pyrochlore Nd2Ru2O7 by r²SCAN => cell volume V (88 atoms) 1118 Å³